We ran PET-MAD-S 1.6 (machine-learned potential) on tetragonal C₂TiZr [P4/mmm, tetragonal] and found that its cell volume (4 atoms) is 47.21 Å³.
We ran r2SCAN on cubic InO₃Sc [Pm3̄m, cubic] and found that its cell volume is 65.02 Å³, its number of formula units Z is 1 and its volume per atom is 13.00 Å³.
When OsTe2 [Pnnm] is calculated with r2SCAN+rVV10, the cell volume (Z = 2) is 137.9 Å³ and the volume per atom is 22.99 Å³.
When cubic thorium (Th) [Im3̄m, cubic] is calculated with r2SCAN, the cell volume (2 atoms) is 64.92 Å³.
We ran PBEsol on rhombohedral silver metaphosphate (AgPO₃) [R3̄, rhombohedral] and found that its cell volume (hexagonal axes, 30 atoms) is 314.3 Å³.
When orthorhombic CoFe₃Ni₇Pt [Pmmm, orthorhombic] is calculated with PBEsol, the cell volume (Z = 1) is 132.8 Å³ and the volume per atom is 11.07 Å³.
We ran r2SCAN+rVV10 on monoclinic BCs₂InTe₅ [Cc, monoclinic] and found that its cell volume is 1425 Å³ and its number of formula units Z is 4.
We ran SevenNet-l3i5+D3(BJ) (machine-learned potential) on trigonal AlGaN₂ [P3m1, trigonal] and found that its cell volume is 43.74 Å³ and its number of atoms in the cell is 4.